Computed values

crystal	symmetry	system	functional	remark	workfunction [eV]
(110) V2Mo surface	I4/mmm, No. 139	12.8 Å thick film	DFT-PBEsol	-	4.81
(013) SmGdCrNiSi4 surface	Pmmn, No. 59	-	DFT (r2SCAN)	-	4.36
(11-20) BaPd2Au surface	R-3m, No. 166	11.6 Å thick film	HISS	-	3.46
YAg	Pm-3m	(100) surface, ending in half a plane of Ag over Y	DFT (r2SCAN)	-	3.77
(110) Sc2TiRh5B2 surface	P4/mbm, No. 127	terminated by Sc (out of ScRh2), with 2 Rh, Sc2Rh2B2, 2 Rh, B, ScRh2 and 2 Ti beneath	DFT (r2SCAN)	-	4.38
PrRu4Sb12	Im-3	(100) surface, ending in 4 Sb over 4 Ru	DFT (r2SCAN)	-	4.63
(201) Ta2CrB2 surface	P4/mbm, No. 127	NSP calculation	DFT (r2SCAN)	-	4.59
Pt5ZnAs	P4/mmm	(100) surface, ending in Pt3As over Pt2Zn	DFT (r2SCAN)	-	5.24
Ir2Rh	I4/mmm	(100) surface, 6.7 Å film	DFT (LDA)	-	4.58
(100) Heusler ScNi2In surface	-	terminated by 2 Ni, with ScIn beneath	DFT (r2SCAN)	-	4.44
(110) Fe3C-type Pt3Si surface	-	-	DFT-PBEsol	-	5.41
(001) FeB-type ZrSi surface	-	ZrSi-terminated, with ZrSi beneath	DFT (r2SCAN)	-	3.54
(110) RuPt surface	P4/nmm, No. 129	7.6 Å thick film	BEEF-vdW	-	5.46
(111) Ba4Au3Si20 surface	Pm-3n, No. 223	Si-terminated, with 3 Si beneath	DFT (r2SCAN)	-	4.35
(110) Mg5Rh4Pd surface	P4/mmm, No. 123	8.8 Å thick film	DFT-PBEsol	-	4.30
YRhPtSi2	P4/nmm	(001) surface, ending in Y over Si	DFT (r2SCAN)	-	2.77
InGa3	I4/mmm	(100) surface, 4.1 Å film	optB88-vdW	doubtful	3.93
(101) Nb3V2Mn7 surface	P4/mmm, No. 123	-	DFT (r2SCAN)	-	3.75
Ca9Ge3N2	P-3m1	(10-11) surface, ending in Ca6N2 over Ca3Ge3	DFT (r2SCAN)	-	2.79
(110) Sc4S3 surface	Cmmm, No. 65	terminated by half a layer of S, with 2 Sc beneath	DFT (r2SCAN)	-	4.37
HfZrMo	-	slab model of the (100) surface, ~8 Å thick, outermost Zr replaced by Nb	DFT-PBEsol	-	3.63
(100) Y2IrNi surface	P21/m, No. 11	10.4 Å thick film	hybrid DFT (HSE06)	-	2.80
(101) SmAg2Si2 surface	I4/mmm, No. 139	terminated by half a layer of Sm, with Ag beneath	DFT (r2SCAN)	-	2.75
(010) BaCaZn surface	C2/m, No. 12	8.9 Å thick film	hybrid DFT (HSE06)	-	2.48
(101) Sr3YMg4 surface	P4/mmm, No. 123	Mg-terminated, with Mg beneath	DFT (r2SCAN)	-	3.23
TaMo2S6	Cm	sheet, 2 layers	r2SCAN+D3(BJ)	-	6.00
(10-10) Hf6AgSb2 surface	P-62m, No. 189	6.7 Å thick film	hybrid DFT (HSE06)	-	4.09
K2Sc6Se9	P-31m	(2-1-12) surface	DFT (r2SCAN)	-	3.34
(20-21) WRu3 surface	P63/mmc, No. 194	-	DFT (r2SCAN)	-	4.83
YScCu2As4	P4mm	(100) surface, ending in ScCuAs2 over YCuAs2	DFT (r2SCAN)	-	4.48
(110) CaYAuSn surface	F-43m, No. 216	7.8 Å thick film	mBEEF	-	3.50
(11-2) La5Pt2O12 surface	C2/m, No. 12	O-terminated, with PtO4, O and 5 La beneath	DFT (r2SCAN)	-	4.92